Computed values

| formula | space group | method | result |
|---|---|---|---|
| cubic NbSn | P2<sub>1</sub>3, #198 | SevenNet-l3i5 (machine-learned potential) | cell volume V 162.9 Å³; number of atoms in the cell 8; volume per atom 20.37 Å³ |
| defect chalcopyrite CdIn<sub>2</sub>Te<sub>4</sub> | I-4, #82 | DFT-PBE | cell volume V 521.6 Å³; number of atoms in the cell 14 |
| orthorhombic SrMgAl | Imma, #74 | DFT-r2SCAN | cell volume V (12 atoms) 323.5 Å³ |
| Hf4CoGa | P4/mcc | DFT-HSE06 | cell volume V (12 atoms) 229.0 Å³; volume per atom 19.09 Å³ |
| tetragonal TiTaRu<sub>2</sub> | P4/mmm, #123 | DFT (LDA) | cell volume V 58.00 Å³; number of atoms in the cell 4; volume per atom 14.50 Å³ |
| tetragonal Mg<sub>3</sub>Rh<sub>4</sub>Al | P4/mmm, #123 | optB86b-vdW | cell volume V 115.2 Å³; number of formula units Z 1; volume per atom 14.40 Å³ |
| orthorhombic ReRh | Pmma, #51 | DFT-r2SCAN | cell volume V 56.12 Å³; number of atoms in the cell 4 |
| tetragonal TiNbC<sub>2</sub> | P4/mmm, #123 | revTPSS | cell volume V 42.63 Å³; number of atoms in the cell 4; volume per atom 10.66 Å³ |